PbMgSeTe in P2/m; PBEsol; cell volume (8 atoms): 217.0 Å³
Ti2SnO6 in P42/mnm; r2SCAN; cell volume: 197.5 Å³; number of formula units Z: 2
Pt5Pd3Mo4 in No. 5; SevenNet-0 (machine-learned potential); cell volume: 368.6 Å³; number of atoms in the cell: 24
Y4Bi3Se in Cmmm; r²SCAN+rVV10; cell volume: 469.0 Å³; number of atoms in the cell: 16
GaCuNb4C2 in No. 187; SevenNet-0 (machine-learned potential); cell volume (Z = 1): 115.6 Å³; volume per atom: 14.45 Å³
Cu3BiSe4 in No. 160; HSE06; cell volume (hexagonal axes, 24 atoms): 540.5 Å³
CuMgBaAs2 in No. 119; MACE-MPA-0 (machine-learned potential); cell volume: 239.0 Å³; number of atoms in the cell: 10
Ga2CuAsS2 in No. 119; PBEsol; cell volume (12 atoms): 236.9 Å³; volume per atom: 19.75 Å³